Simulation summary

hexagonal LaCuAl (space group P-6m2) | MS-PBEl | volume of the unit cell 67.59 Å³ | number of formula units Z 1 | volume per atom 22.53 Å³
C7H3ClN2O2 (space group P-1) | HSE06+D3 | volume of the unit cell 380.2 Å³ | number of atoms in the cell 30
cubic InYScAl (space group F-43m) | r2SCAN | volume of the unit cell 366.6 Å³ | number of atoms in the cell 16
tetragonal Ta4Ni4Si7 (space group I4/mmm) | PBE | volume of the unit cell (Z = 4) 795.0 Å³
orthorhombic Na2NiO2 (space group Immm) | PBE | volume of the unit cell 126.7 Å³ | number of formula units Z 2 | volume per atom 12.67 Å³
monoclinic Mn2O(PO4) (space group C2/c) | r2SCAN | volume of the unit cell 366.1 Å³ | number of formula units Z 4
2H-NbTe2 (space group P63/mmc) | r2SCAN+rVV10 | volume of the unit cell (6 atoms) 164.7 Å³
silicon-I | r2SCAN | volume of the unit cell 161.0 Å³ | number of atoms in the cell 8